| Formula | Symmetry | Method | Remark | Result |
|---|---|---|---|---|
| Ca<sub>4</sub>MgTe<sub>5</sub> | #71 | DFT-r2SCAN | - | unit cell volume 627.4 Å³; number of atoms in the cell 20; volume per atom 31.37 Å³ |
| CdZn<sub>3</sub>SeTe<sub>3</sub> | #38 | PET-OMat-S+D3(BJ) (machine-learned potential) | - | unit cell volume 452.8 Å³; number of formula units Z 2 |
| CrPd<sub>6</sub>Au<sub>2</sub> | #12 | DFT-PBEsol | not the ground state | unit cell volume 268.7 Å³; number of formula units Z 2 |
| BeCdGe<sub>2</sub>P<sub>4</sub> | #82 | DFT-PBEsol | - | unit cell volume 313.9 Å³; number of atoms in the cell 16 |
| AgMnSnO<sub>4</sub> | #26 | PBE+U | - | cell volume (Z = 2) 185.1 Å³ |
| perovskite HoVO<sub>3</sub> | - | r²SCAN+U | - | volume of the conventional unit cell (20 atoms) 222.8 Å³ |
| HfZrNb<sub>2</sub>N<sub>4</sub> | #119 | DFT-r2SCAN | - | unit cell volume (16 atoms) 180.4 Å³ |
| Rb<sub>4</sub>TeHI | #107 | DFT-r2SCAN | - | cell volume (14 atoms) 576.7 Å³; volume per atom 41.19 Å³ |
| Zr<sub>5</sub>WZn<sub>2</sub> | #139 | DFT-HSE06 | - | conventional cell volume (16 atoms) 316.1 Å³; volume per atom 19.76 Å³ |
| Ga<sub>4</sub>P<sub>3</sub>N | #8 | PET-OMAD-S (machine-learned potential) | - | unit cell volume 282.9 Å³; number of atoms in the cell 16 |
| Mn<sub>2</sub>V<sub>3</sub>O<sub>5</sub> | #71 | r²SCAN+U | - | unit cell volume 208.8 Å³; number of atoms in the cell 20 |
| SnGe<sub>3</sub>C<sub>4</sub> | #166 | PET-OMAD-S (machine-learned potential) | - | volume of the unit cell (hexagonal axes, 48 atoms) 637.4 Å³; volume per atom 13.28 Å³ |
| Zr<sub>2</sub>Ni<sub>2</sub>Ag | #127 | DFT-PBEsol | - | conventional cell volume 160.6 Å³; number of formula units Z 2; volume per atom 16.06 Å³ |
| RaAs<sub>2</sub>O<sub>6</sub> | #162 | LAK | - | cell volume (9 atoms) 128.5 Å³ |
| MgRhCuIn | #216 | DFT-r2SCAN | - | unit cell volume 250.4 Å³; number of formula units Z 4; volume per atom 15.65 Å³ |
| ScTa<sub>5</sub>Ru<sub>6</sub> | #65 | DFT-r2SCAN | - | unit cell volume 378.7 Å³; number of formula units Z 2 |
| Cs<sub>3</sub>Mo<sub>15</sub>Te<sub>17</sub> | #176 | r²SCAN+rVV10 | - | conventional cell volume (70 atoms) 1968 Å³ |
| SiNbO<sub>4</sub> | #119 | DFT-PBEsol | - | unit cell volume 130.8 Å³; number of atoms in the cell 12 |
| HfZrSn<sub>2</sub>O<sub>8</sub> | #2 | DFT-PBEsol | - | cell volume V 148.6 Å³; number of formula units Z 1 |
| Bi<sub>2</sub>HgTe<sub>4</sub> | #166 | rev-vdW-DF2 | - | unit cell volume (hexagonal axes) 689.0 Å³; number of atoms in the cell 21; volume per atom 32.81 Å³ |
| MoCuNi<sub>2</sub> | #119 | BEEF-vdW | - | volume of the conventional unit cell (Z = 2) 99.56 Å³ |
| CrNbS2O10 | P4 | DFT-PBEsol | - | volume of the conventional unit cell 158.1 Å³; number of atoms in the cell 14 |
| BaBiO<sub>2</sub>F | #51 | r²SCANh | - | volume of the conventional unit cell (Z = 2) 207.3 Å³; volume per atom 20.73 Å³ |
| ScRuGe | #189 | DFT-r2SCAN | - | cell volume (9 atoms) 144.9 Å³; volume per atom 16.10 Å³ |
| LiCrBr<sub>4</sub> | #10 | rVV10 | - | unit cell volume (Z = 1) 147.5 Å³ |
| GaAlAs<sub>2</sub> | #156 | PET-OMat-S (machine-learned potential) | - | cell volume (12 atoms) 284.1 Å³; volume per atom 23.67 Å³ |
| RhPd | #156 | HSEsol+SOC | - | conventional cell volume 55.33 Å³; number of formula units Z 2 |
| NbAl<sub>5</sub> | #8 | DFT (LDA) | - | unit cell volume 190.0 Å³; number of atoms in the cell 12 |
| Mg<sub>6</sub>RhAg<sub>2</sub> | #164 | PET-MAD-S 1.6 (machine-learned potential) | - | conventional cell volume 163.7 Å³; number of atoms in the cell 9 |
| Ba<sub>2</sub>YAg<sub>5</sub>S<sub>6</sub> | #12 | DFT-r2SCAN | - | cell volume (28 atoms) 651.9 Å³ |
| Pd2ScHg | Fm-3m | DFT (LDA) | - | unit cell volume 264.7 Å³; number of atoms in the cell 16 |
| Mg<sub>2</sub>CdWTe<sub>6</sub> | #59 | PET-OMAD-S (machine-learned potential) | - | unit cell volume 634.7 Å³; number of formula units Z 2 |